## Ag2CeSrBr8 (P-1, no. 2)
r2SCAN with spin–orbit coupling results
spin splitting of the valence band: 0.00 meV
VB spin-splitting coefficient α: 0.00 eV Å
spin-splitting energy ΔE (CB): 0.00 meV
linear spin-splitting coefficient of the conduction band: 0.00 eV Å

## ordered Sn0.25Si0.75 (P-4m2, no. 115), at 2 GPa
PET-MAD-S 1.6 (machine-learned potential) results
lowest optical-branch frequency at the BZ center (negative for an imaginary mode): 107.3 cm-1

## NbYCa2O6 (Pc, no. 7)
r²SCAN results
mean Ca Bader volume: 11.6 Å^3
mean Y Bader volume: 12.7 Å^3
mean Nb Bader volume: 8.8 Å^3
mean O Bader volume: 14.3 Å^3

## ZrAg2Rb2Se4 (C222, no. 21), at 4 GPa
TASK results
strong optical absorption onset E_onset at 10 μm⁻¹: 3.286 eV
reflectivity R(λ = 589 nm): 16.81 %
index of refraction n for 589 nm light: 2.390
optical extinction coefficient at a wavelength of 589 nm: 0.000
index of refraction n for 193 nm light: 1.783
optical extinction coefficient at a wavelength of 193 nm: 0.670

## BaNiO3-type barium titanium selenide
HSE06 with spin–orbit coupling results
intrinsic carrier density at room temperature: 3.1e+19 cm^-3
intrinsic carrier density at 600 K: 9.1e+19 cm^-3
intrinsic carrier density at 900 K: 1.8e+20 cm^-3

## RhCa2Na3O6 (C2/m, no. 12)
r²SCAN results
T_N: 34 K
mean-field critical temperature: 50 K
paramagnetic Curie temperature θ_p: 9.4 K
spin-wave bandwidth: 23 meV
max. magnon speed: 4.9 km s⁻¹
lowest magnon propagation speed: 1.8 km s⁻¹

## TlCsI2 (R3m, no. 160)
GGA-PBEsol results
low-frequency dielectric constant: 9.8

## Bi3Ba4KO (I4/mcm, no. 140)
r2SCAN+rVV10 results
calculated band gap E_g: 1.06 eV

## Sn2InRh3Y3 (Amm2, no. 38)
r²SCAN results
elastic constant C11: 124 GPa
elastic constant C12: 98.3 GPa
elastic constant C13: 98.5 GPa
elastic constant C22: 153 GPa
elastic constant C23: 90.7 GPa
elastic constant C33: 158 GPa

## Cu2Ti (Cmcm, no. 63)
r²SCAN results
N(E_F): 0.30 per eV per atom

## PaTl3F8 (Pm-3m, no. 221)
r²SCAN results
electron effective mass: 11.00 mₑ

## RuAl7 (Cmmm)
r2SCAN+D3(BJ)+SOC results
average DOS within approximately ±0.2 eV of the Fermi level: 0.448 states/eV per atom

## PuLa3Rb4Se8 (R-3m, no. 166)
r2SCAN+rVV10 results
ΔE_hull: 1 meV/atom
cohesive energy per atom: 4.60 eV/atom
ρ: 5.11 g/cm3
formation energy E_f calculated with spin–orbit coupling (SOC): -2.014 eV/atom

## Nb4GeB2As (P-6m2, no. 187)
r²SCAN results
shear modulus of elasticity: 112 GPa
elastic modulus (E): 280 GPa
Poisson's ratio ν: 0.26
ρ: 7.53 g/cm3
bulk modulus (K): 191 GPa
universal anisotropy: 0.73

## ordered ZrBr0.5Cl1.5 (P-6m2, no. 187)
r2SCAN+rVV10 shifted to the HSE06 gap results
long-wavelength refractive index: 2.91
high-frequency relative permittivity: 8.48
index of refraction n for 589 nm light: 4.34
long-wavelength Δn: 1.000
birefringence at 589 nm: 2.562
direct absorption onset at α = 1 μm⁻¹: 1.92 eV

## In2Hf6N (Fm-3m, no. 225)
r²SCAN results
plasma frequency: 2.09 eV
Fermi-surface rms average of v_F: 1.82 ×10⁵ m/s
ρλ: 22.0 ×10⁻¹⁶ Ω m²

## magnesium germanium phosphide (MgGeP2) (I-42d, no. 122), at 3 GPa
OFR2 results
average volume per atom: 21.0 Å^3/atom

## Zr2GaBi3 (P-4m2)
r²SCAN results
lowest optical-branch frequency at the BZ center (negative for an imaginary mode): 60.85 cm-1

## (001) MgBa2O3 surface (C2/c, no. 15), terminated by O over Ba, from the bulk band edges
HSE results
surface ionisation energy: 5.33 eV

## zinc telluride (ZnTe) (Im-3, no. 204)
r2SCAN+rVV10 results
ρ: 2.08 g/cm3
decomposition energy ΔE_d (compound minus competing phases): 564 meV/atom
cohesive energy per atom: 2.06 eV/atom
experimental value: ZnTe (F-43m): cohesive energy 109 kcal/mol; ZnTe (zincblende, F-43m): density 5.64 g/cm³

## film of YCu5(10-10) on NbPd3(001)
r2SCAN+rVV10 results
separation work: 3.57 J m-2
shortest interfacial contact distance: 2.36 Å
contact potential difference Φ(YCu5) − Φ(NbPd3): -0.36 eV

## MoTiN2 (Pnma, no. 62)
GGA-PBEsol results
shear modulus of elasticity: 212 GPa
elastic modulus (E): 525 GPa

## ScHfFe2 (P4/mmm)
r²SCAN results
unscreened Drude plasma frequency ħω_p: 3.32 eV
lowest volume plasmon energy E_p: 12.97 eV
plasmonic FOM (−Re ε/Im ε) at 633 nm: 0.09
solar absorptance of an opaque sample: 44 %
fraction of daylight transmitted by a 10-nm-thick film: 25 %
mean interband ε″ (800–2500 nm): 34

## BaCu(SeO3)2 (Pmn21)
r2SCAN with spin–orbit coupling results
orbital contribution to the Cu magnetic moment with spins oriented along the c axis: 0.028 μ_B
orbital magnetic moment of copper with spins along the a axis: 0.037 μ_B